NiAu6Zn5 (space group Immm); r2SCAN; reflectivity for light of wavelength 450 nm 63 %; reflectivity for light of wavelength 550 nm 73 %; reflectivity for light of wavelength 633 nm 79 %; reflectivity for light of wavelength 650 nm 79 %
ZnLa (space group Cmcm); r2SCAN; reflectivity for light of wavelength 450 nm 64 %; reflectivity for light of wavelength 550 nm 66 %; reflectivity for light of wavelength 633 nm 67 %; reflectivity for light of wavelength 650 nm 67 %
PbAg2Cs3Br9 (space group P-3m1); r2SCAN+rVV10; reflectivity for light of wavelength 450 nm 5 %; reflectivity for light of wavelength 550 nm 7 %; reflectivity for light of wavelength 633 nm 5 %; reflectivity for light of wavelength 650 nm 5 %
Co5Si (space group Cmmm); r2SCAN; reflectivity for light of wavelength 450 nm 50 %; reflectivity for light of wavelength 550 nm 51 %; reflectivity for light of wavelength 633 nm 57 %; reflectivity for light of wavelength 650 nm 57 %
Hf3Zr3GeSb2 (space group P-62m); r2SCAN; reflectivity for light of wavelength 450 nm 37 %; reflectivity for light of wavelength 550 nm 58 %; reflectivity for light of wavelength 633 nm 62 %; reflectivity for light of wavelength 650 nm 61 %
Au2MnAl (space group Fm-3m); r2SCAN; reflectivity for light of wavelength 450 nm 51 %; reflectivity for light of wavelength 550 nm 52 %; reflectivity for light of wavelength 633 nm 60 %; reflectivity for light of wavelength 650 nm 64 %
HfZrFeCo (space group F-43m); r2SCAN; reflectivity for light of wavelength 450 nm 50 %; reflectivity for light of wavelength 550 nm 52 %; reflectivity for light of wavelength 633 nm 50 %; reflectivity for light of wavelength 650 nm 49 %
Sn4In2Mg3 (space group C2/m); r2SCAN; reflectivity for light of wavelength 450 nm 83 %; reflectivity for light of wavelength 550 nm 82 %; reflectivity for light of wavelength 633 nm 82 %; reflectivity for light of wavelength 650 nm 82 %